HfV2O (Cmmm, orthorhombic) | AM05 | unit cell volume (8 atoms): 102.6 Å³
Sc2Au4ZnAl (Pmma) | DFT (r2SCAN) | unit-cell volume: 291.5 Å³ | number of atoms in the cell: 16
BePt2S3 (I-4m2, tetragonal) | DFT (r2SCAN) | unit cell volume: 207.8 Å³ | number of formula units Z: 2
GaNbC2 (R3m, rhombohedral) | DFT (PBE) | unit-cell volume (hexagonal axes): 165.7 Å³ | number of formula units Z: 3
Mg11BeB18O39 (P3m1, trigonal) | DFT (r2SCAN) | unit-cell volume: 616.9 Å³ | number of formula units Z: 1
MgAg4 (Immm, orthorhombic) | DFT (r2SCAN) | volume of the unit cell (Z = 2): 175.1 Å³
Cu2Al2S3Se (C2, monoclinic) | PET-MAD-S 1.6+D3(BJ) (machine-learned potential) | volume of the conventional unit cell: 300.5 Å³ | number of formula units Z: 2
B20 nickel monosilicide | DFT (PBE) | volume of the conventional unit cell: 92.24 Å³ | number of atoms in the cell: 8